Calculated properties

Compound	Theory	Remark	Electron barrier [eV]	Hole barrier [eV]
Hf5Si3 on Si(111), with segregated Te	r2SCAN with HSE06 band edges	this method failed its lab check	0.62	0.50